ZnxCd1−xSe (x = 0.375)/Zn0.5625Cd0.4375Se0.625Te0.375, (001) orientation, at the in-plane lattice constant of InP was studied in HSE06 with spin–orbit coupling, where its electron barrier from the first layer into the second equals 0.327 eV, its hole barrier from the first layer into the second equals -0.534 eV, its calculated first layer's gap equals 1.62 eV and its calculated second layer's gap equals 1.41 eV.
Within r²SCAN, the (110) facet of LiHgGaS3 [Cc, No. 9] is found to have a surface energy of 0.42 J/m².
Within r²SCAN, Rh3PdGa2 [Pmc2_1, No. 26] is found to have a field gradient Vzz (Pd) of -3.60 ×10²¹ V/m², a field gradient's asymmetry (Pd) of 0.20, a quadrupole coupling size (Pd) of 57.4 MHz and a highest NQR line (Pd) of 17.1 MHz.
Within r²SCAN, LiHoGe [P-62m] is found to have a highest mode slope of 9.4 cm-1/GPa, a highest mode Gruneisen parameter of 1.54, a least Gruneisen parameter of modes from 50 cm-1 of 0.8 and a bulk modulus of 65 GPa.
ZrNi3Ge2Si2 [Pm] was studied in MACE-MPA-0 (machine-learned potential), where its formation energy equals -0.38 eV per atom.
HgIn2UI6 [P1, No. 1] was studied in r2SCAN+U shifted to the HSE06 gap, where its calculated onset above band gap equals 0.07 eV, its onset of direct absorption at 10 per μm equals 3.64 eV, its direct absorption at 589 nm equals 2.3 per μm and its efficiency of an ideal solar cell 0.5 μm thick by direct absorption equals 24.2 %.
The point defect Zr_{Ge} in Ge (in the growth that favours it most) was studied in r2SCAN with HSE06 band edges (remark: further charges may be stable), where its formation energy with Fermi level at valence band top (charge -1) equals 4.29 eV, its formation energy with Fermi level at valence band top (charge -2) equals 5.20 eV, its formation energy with Fermi level at valence band top (charge -3) equals 6.23 eV and its formation energy with Fermi level at valence band top (charge -4) equals 7.48 eV.
Li2NiSi3 [P6_3/mmc, No. 194] was studied in r²SCAN, where its reflectance (450 nm) equals 58 %, its reflectance (550 nm) equals 59 %, its reflectance (633 nm) equals 61 % and its reflectance (650 nm) equals 60 %.
Within r2SCAN with HSE06 band edges, the point defect V_{Se} in SrCuSbOSe2 [P2_1/m, No. 11] (site 2e at 0.12 0.25 0.86) (remark: further charges may be stable) is found to have a transition level above valence band (+2/0) of 0.92 eV and a transition level below conduction band (+2/0) of 0.94 eV.
NaMgAgF6 [P312] (on the lattice of NaMgCuF6) was studied in r2SCAN+SOC (remark: doubtful: a missing or small moment may come from starting with too little spin, or none), where its density of states within about 0.2 eV of the Fermi level equals 1.124 states/eV per atom.
Within r2SCAN shifted to the HSE06 gap, Sr3Ta6Si4O26 [P-62m, No. 189] is found to have a refractive index at long wavelengths of 1.89, an electronic permittivity of 3.58, a refractive index at 589 nm of 1.93, a birefringence at long wavelengths of 0.100, a birefringence at 589 nm of 0.115 and a Abbe number of 33.
LiZnPS4 [I-4] was studied in r²SCAN, where its quadrupole coupling size (Zn) equals 4.08 MHz, its highest NQR line (Zn) equals 1.22 MHz, its field gradient Vzz (P) equals 0.158 ×10²¹ V/m², its field gradient's asymmetry (P) equals 0.00, its field gradient Vzz (S) equals 18.7 ×10²¹ V/m² and its field gradient's asymmetry (S) equals 0.41.
Within HSE06, CaVCl4 [C2/m, No. 12] is found to have a calculated band gap of 4.10 eV.
GaSiSe [P-3m1, No. 164] was studied in r2SCAN+D4, where its bulk modulus equals 39 GPa.
Within HSE06, Sr2Te7O16 [P3, No. 143] is found to have a net magnetic moment of 0.00 μB per atom.
FePt9In2 [P4/mmm, No. 123] was studied in r²SCAN, where its elastic constant (C11) equals 298 GPa, its elastic constant (C12) equals 194 GPa, its elastic constant (C13) equals 192 GPa, its elastic constant (C33) equals 294 GPa, its elastic constant (C44) equals 90.8 GPa and its elastic constant (C66) equals 94.5 GPa.
SnSb3 [Pmm2, No. 25] was studied in r2SCAN+rVV10, where its field gradient Vzz (Sn) equals 2.64 ×10²¹ V/m² and its field gradient's asymmetry (Sn) equals 0.00.
Within r2SCAN+rVV10, C19H24N4O2 [P1, No. 1] is found to have an elastic constant (C45) of 0.8 GPa, an elastic constant (C46) of -1.3 GPa and an elastic constant (C56) of -2.4 GPa.
CsK2Pt3P2 [R-3m] was studied in r2SCAN+rVV10, where its permittivity at 633 nm (ε1) equals 1.3 and its permittivity at 633 nm (ε2) equals 7.5.
Within r2SCAN+U, MnSnO3 [Pnma] is found to have a nearest neighbours (Sn–O) of 2.05 Å and a nearest neighbours (Mn–O) of 2.13 Å.
ZnTe was studied in r2SCAN+rVV10, where its bulk modulus equals 52 GPa. In experiments on ZnTe (F-43m), the bulk modulus is 51 GPa (cubic ZnS type, mean cation polyhedral modulus, equals crystal's by symmetry).
Within derived from HSE06 and from an estimate of the branch point (r2SCAN), CaGa2Sb2O7 [R32, No. 155] is found to have a shifted height of the branch point above the conduction-band bottom of -1.934 eV.
The point defect V_{Li} in Li3AlN2 [Ia-3, No. 206] was studied in r2SCAN with HSE06 band edges (remark: further charges may be stable), where its unpaired electrons (charge 0) equals 1 and its unpaired electrons (charge -1) equals 0.00.
Within r²SCAN, marcasite-type RuAs2 [Pnnm] is found to have a rms displacement along one axis at 298 K (Ru) of 0.051 Å and a rms displacement along one axis at 298 K (As) of 0.059 Å.
rhombohedral CsPbF3 was studied in HSE06, where its calculated band gap equals 4.77 eV.
Within HSE06, Ag8V7TcF48 [P-1, No. 2] is found to have a calculated band gap of 1.40 eV.
Within r2SCAN with HSE06 band edges, the point defect V_{La} in La4Bi2O9 [P1, No. 1] (site 1a at 0.05 0.68 0.36, in the growth that favours it most) (remark: further charges may be stable) is found to have a formation energy with Fermi level in mid gap of 0.39 eV.
Within r²SCAN, RbB6 [Pm-3m, No. 221] is found to have a least plasma energy over polarisations of 4.31 eV, a ratio of the second-greatest to the greatest of the three principal plasma energies of 1, a share of sunlight that a flat surface absorbs of 46 %, a transmittance of daylight through a film 10 nm thick of 96 %, a plasmonic quality −ε1/ε2 at 800 nm of 3.85 and a reflectance at 800 nm of 83 %.
MgRhAg [P3m1, No. 156] was studied in r²SCAN, where its elastic constant (C11) equals 200 GPa, its elastic constant (C12) equals 96.3 GPa, its elastic constant (C13) equals 68.0 GPa, its elastic constant (C33) equals 221 GPa, its elastic constant (C44) equals 38.1 GPa and its elastic constant (C14) equals 29.7 GPa.
Within HSE06, Ba3V2S8 [R-3m, No. 166] is found to have an electronic permittivity of 5.98, a refractive index of 2.44, a birefringence of 0.126, a reflectance below the gap of 0.176 and an electronic polarisability of 49.9 Å³ per formula unit.
Within r2SCAN with spin–orbit coupling, n-type carriers in Sc2Se3 [C2/m, No. 12] (remark: The undoped crystal's own electrons and holes change the coefficient by 10 μV/K or more up to 10¹⁸ per cm³ at 900 K, and the second set's often at heavier doping and lower temperature too. Those values hang on the gap, and on giving electrons and holes the same relaxation time. r2SCAN usually makes a gap too narrow. HSE06 gives these bands a gap of 1.24 eV) is found to have a highest power factor over relaxation time (300 K) of 12 ×10¹⁰ W/(m K² s), a highest power factor over relaxation time (600 K) of 30 ×10¹⁰ W/(m K² s) and a highest power factor over relaxation time (900 K) of 47 ×10¹⁰ W/(m K² s).
Ga2GeSb2Te7 [P-3m1, No. 164] was studied in rVV10, where its density of states within about 0.4 eV of the Fermi level equals 0.395 states/eV per atom, its elastic constant C11 equals 49.27 GPa, its elastic constant C12 equals 40.48 GPa, its elastic constant C13 equals 25.33 GPa, its elastic constant C33 equals 43.59 GPa and its elastic constant C44 equals 3.96 GPa.